DFT results

r²SCAN predicts that Al3Pt4SnY2 in P-4m2 has an Y 4d partial density of states at the Fermi level per eV per Y atom of 0.63, a Pt 5d partial density of states at the Fermi level per eV per Pt atom of 0.32, an Al 3p partial density of states at the Fermi level per eV per Al atom of 0.35, a Sn 5s partial density of states at the Fermi level per eV per Sn atom of 0.011 and a Sn 5p partial density of states at the Fermi level per eV per Sn atom of 0.24.

r²SCAN gives TiV in P4/nmm a Ti 3d partial density of states at the Fermi level per eV per Ti atom of 1.44 and a V 3d partial density of states at the Fermi level per eV per V atom of 1.07.

r²SCAN gives La6Pd3Rh in P2_1/c a La 5d partial density of states at the Fermi level per eV per La atom of 1.07, a La 4f partial density of states at the Fermi level per eV per La atom of 0.10, a Rh 4d partial density of states at the Fermi level per eV per Rh atom of 0.14 and a Pd 4d partial density of states at the Fermi level per eV per Pd atom of 0.089.

r²SCAN+rVV10 predicts that SrCuBiSb in P4/nmm has a Sr 4d partial density of states at the Fermi level per eV per Sr atom of 0.34, a Cu 3d partial density of states at the Fermi level per eV per Cu atom of 0.18, a Bi 6s partial density of states at the Fermi level per eV per Bi atom of 0.030, a Bi 6p partial density of states at the Fermi level per eV per Bi atom of 0.51, a Sb 5s partial density of states at the Fermi level per eV per Sb atom of 0.012 and a Sb 5p partial density of states at the Fermi level per eV per Sb atom of 0.62.

r²SCAN predicts that AlGaV4 in Cmmm has a V 3d partial density of states at the Fermi level per eV per V atom of 1.09, a Ga 4s partial density of states at the Fermi level per eV per Ga atom of 0.019, a Ga 4p partial density of states at the Fermi level per eV per Ga atom of 0.13 and an Al 3p partial density of states at the Fermi level per eV per Al atom of 0.14.

r²SCAN predicts that InSc2Y in I-4m2 has an Y 4d partial density of states at the Fermi level per eV per Y atom of 0.43, a Sc 3d partial density of states at the Fermi level per eV per Sc atom of 0.53, an In 5s partial density of states at the Fermi level per eV per In atom of 0.008 and an In 5p partial density of states at the Fermi level per eV per In atom of 0.22.

r²SCAN gives Ni12Ga3Sn in P4/mmm a Ni 3d partial density of states at the Fermi level per eV per Ni atom of 0.61, a Ga 4s partial density of states at the Fermi level per eV per Ga atom of 0.11, a Ga 4p partial density of states at the Fermi level per eV per Ga atom of 0.14, a Sn 5s partial density of states at the Fermi level per eV per Sn atom of 0.088 and a Sn 5p partial density of states at the Fermi level per eV per Sn atom of 0.16.

r²SCAN gives AuIrLa4 in P2_1/m a La 5d partial density of states at the Fermi level per eV per La atom of 1.20, a La 4f partial density of states at the Fermi level per eV per La atom of 0.11, an Ir 5d partial density of states at the Fermi level per eV per Ir atom of 0.29 and an Au 5d partial density of states at the Fermi level per eV per Au atom of 0.081.

r²SCAN predicts that CaCuMg3 in Cmmm has a Ca 3d partial density of states at the Fermi level per eV per Ca atom of 0.64 and a Cu 3d partial density of states at the Fermi level per eV per Cu atom of 0.047.

r²SCAN gives La4Mg in I4/mmm a La 5d partial density of states at the Fermi level per eV per La atom of 0.85 and a La 4f partial density of states at the Fermi level per eV per La atom of 0.095.

r²SCAN+rVV10 predicts that As3Sb4 in R-3m has a Sb 5s partial density of states at the Fermi level per eV per Sb atom of 0.018, a Sb 5p partial density of states at the Fermi level per eV per Sb atom of 0.10, an As 4s partial density of states at the Fermi level per eV per As atom of 0.024 and an As 4p partial density of states at the Fermi level per eV per As atom of 0.064.

r²SCAN gives Al2NiRh in Pmma a Ni 3d partial density of states at the Fermi level per eV per Ni atom of 0.67, a Rh 4d partial density of states at the Fermi level per eV per Rh atom of 0.39 and an Al 3p partial density of states at the Fermi level per eV per Al atom of 0.22.

r²SCAN gives Mg3ZrRh4 in R-3m a Zr 4d partial density of states at the Fermi level per eV per Zr atom of 0.32 and a Rh 4d partial density of states at the Fermi level per eV per Rh atom of 0.45.

r²SCAN gives Cu6AuSi2 in C2/m a Cu 3d partial density of states at the Fermi level per eV per Cu atom of 0.097, an Au 5d partial density of states at the Fermi level per eV per Au atom of 0.066 and a Si 3p partial density of states at the Fermi level per eV per Si atom of 0.41.

r²SCAN gives Al2CaPt2 in I4/mmm a Ca 3d partial density of states at the Fermi level per eV per Ca atom of 0.32, a Pt 5d partial density of states at the Fermi level per eV per Pt atom of 0.20 and an Al 3p partial density of states at the Fermi level per eV per Al atom of 0.37.

r²SCAN predicts that Ba2Cu12Zn5 in R-3m has a Ba 5d partial density of states at the Fermi level per eV per Ba atom of 1.18, a Cu 3d partial density of states at the Fermi level per eV per Cu atom of 0.12 and a Zn 3d partial density of states at the Fermi level per eV per Zn atom of 0.013.